Calculated properties

r2SCAN+rVV10 with HSE06 band edges gives chlorine at the oxygen position in C₂H₁₀N₂O₆P₂Zn₂ [P2₁/c] (site 4e at 0.43 0.73 0.2) a PL FWHM (300 K, hole capture, initial charge 0) of 0.99 eV.

AM05 gives Mn4Al3Ge [P4/mmm] a density of states within about 0.2 eV of the Fermi energy of 0.915 states/eV per atom, a spin polarization near E_F of -76.39 % and a largest atomic spin magnetic moment of 1.854 μ_B.

r2SCAN with HSE06 band edges predicts that cobalt at the scandium position in yttrium scandate [P6₃cm] has a charge-state transition level (2+/+) referenced to the VBM of 0.68 eV, a charge-state transition level (2+/+) under the CBM of 4.20 eV, a charge-state transition level (+/0) referenced to the VBM of 1.28 eV, a charge-state transition level (+/0) under the CBM of 3.60 eV, a charge-state transition level (0/−) referenced to the VBM of 2.23 eV and a charge-state transition level (0/−) under the CBM of 2.65 eV.

r2SCAN+U gives Ni₂FeNbO₆ [R3] an elastic constant C11 of 313 GPa, an elastic constant C12 of 147 GPa, an elastic constant C13 of 134 GPa, an elastic constant C33 of 281 GPa, an elastic constant C44 of 69.9 GPa and an elastic constant C14 of 7.2 GPa.

r2SCAN shifted to the HSE06 gap gives AgCrTiS₄ [P2/m] a computed absorption threshold measured from the band-gap energy of 0.03 eV, an absorption threshold for vertical transitions at α = 10 μm⁻¹ of 1.53 eV, an α_direct at λ = 589 nm of 33 per μm and a theoretical maximum power conversion efficiency of a 0.5 μm thick solar cell from direct absorption of 22.6 %.

r2SCAN+rVV10 gives BaLaPdSe3 [Cmcm] a Drude plasma energy ħΩ_p of 1.77 eV, a root mean square (RMS) electron velocity on the Fermi surface of 2.16 ×10⁵ m/s, an electrical resistivity times electron MFP of 36.0 ×10⁻¹⁶ Ω m², a minimum plasma frequency of 1.22 eV, a ħω_p (max) of 2.50 eV and a resistivity scaling figure of merit ρλ for the best axis of 19.1 ×10⁻¹⁶ Ω m².

DFT (r2SCAN) predicts that MgPtIn₂ [Cmcm] has an unscreened Drude plasma energy of 5.91 eV, a lowest unscreened intraband plasma energy over electric-field directions of 4.74 eV, a lowest volume plasmon energy E_p of 12.42 eV, a −ε_1/ε_2 at 633 nm of 0.11, a solar energy absorption of an opaque layer of 34 % and a luminous transmittance of a 10 nm thick film of 23 %.

DFT (r2SCAN) gives AgCu₂TeS [P2₁/m] a Te 5p orbital occupancy per atom of 4.6, a centroid of the occupied Te 5p PDOS (E_F = 0) of -3.19 eV, a S 3p orbital occupancy per atom of 4.9 and a centroid of the occupied S 3p PDOS (E_F = 0) of -4.06 eV.

DFT (r2SCAN) predicts that LaCo₆Si₄ [P-6m2] (remark: metallic, and in good metals electrons carry most of the heat) has a B/G ratio of 1.64, a longitudinal acoustic velocity of 6.55 km s⁻¹, a sound velocity v_T (shear mode) of 3.80 km s⁻¹, an average sound speed v_avg of 4.22 km s⁻¹, a Debye temperature of 539 K and a theoretical minimum κ_L of 1.5 W/(m K).

hybrid DFT (HSE06) predicts that Be₂Si₂C₃ [I-4m2] has a computed VBM–CBM gap of 1.5 eV.

hybrid DFT (HSE06) gives Mg₂CdZn₂S₅ [P2₁] a hole Fermi surface complexity factor (HSE06) of 1.3, a HSE06 hole effective mass along the lightest direction of 1.52 mₑ, a m_h* in the heaviest direction (HSE06) of 1.68 mₑ, a minimum same-k energy spacing between the topmost valence band and the next near the valence band maximum in HSE06 of 0.01 eV, an assured valence-band Fermi surface complexity factor N_v*K* from HSE06 of 1.3 and an assured hole density-of-states effective mass (HSE06) of 1.93 mₑ.

r2SCAN+U gives MnIn₂F₆ [P-1] a √⟨u_a²⟩ of F at 298 K of 0.124 Å, a r.m.s. amplitude of vibration of fluorine parallel to the b axis at 298 K of 0.122 Å and a 298 K rms displacement ⟨u_c²⟩^(1/2) of fluorine atoms of 0.128 Å.

DFT (r2SCAN) gives a neutral Bi-on-Sn antisite in Sc4SnBiN2 [P-6m2] (32-atom cell) a density of states within about 0.4 eV of the Fermi energy of 0.454 states/eV per atom.

r2SCAN+rVV10 gives tin(II) tetrachloroaluminate [C2/c] a m_h* (DOS) of 4.5 mₑ, an effective density of states for holes at T = 300 K of 2.4e+20 cm^-3 and a VB1–VB2 splitting of 0.09 eV.

DFT (r2SCAN) predicts that Y₄BiSb₃ [Cmmm] has a crystal density of 6.360 g/cc, a mean NN distance of 3.109 Å, a lattice constant a of 8.826 Å, a length of lattice vector b of 12.48 Å, a c-axis length of 4.409 Å and a ⟨d⟩ from the Bi site to its 6 NNs of 3.139 Å.

DFT (r2SCAN) predicts that Ca₂BiIrO₆ [P2₁/c] has an elastic constant C44 of 49.2 GPa, an elastic constant C55 of 33.1 GPa, an elastic constant C66 of 64.1 GPa, an elastic constant C15 of 1.6 GPa, an elastic constant C25 of 20.3 GPa and an elastic constant C35 of -13.2 GPa.